Simulation summary

r2SCAN run on Sc4Pd2ZnGa intermetallic in #166 finished: calculated band gap = 0.00 eV
r2SCAN with HSE06 band edges run on La3NOS2 in #12, C replacing N (C_N) finished: zero-phonon line energy E_ZPL for capture of a hole by the defect with charge -1 = 1.85 eV, dFC (hole capture, initial charge state -1) = 0.57 eV, ⟨ħω⟩ (h⁺ capture, initial q = -1) = 38 meV, lower bound on the Huang–Rhys factor S for hole capture in charge state -1 = 15.1, peak emission energy Eem for hole capture at charge -1 (if radiative) = 1.28 eV
r2SCAN run on LaCu4Si2 in Cmmm finished: La 5d electron count per atom (filled states) = 2.5, centroid of the occupied La 5d PDOS (EF = 0) = -2.72 eV, La 4f electron count per atom (filled states) = 0.2, centroid of the occupied La 4f PDOS (EF = 0) = -2.17 eV, Cu 3d electron count per atom (filled states) = 9.7, centroid of the occupied Cu 3d PDOS (EF = 0) = -3.37 eV
r2SCAN+rVV10 run on potassium palladium arsenide K2PdAs2 in #63, (010) slab, K termination above 2 As finished: half the trace of the surface stress tensor (tensile positive) = 0.3 N/m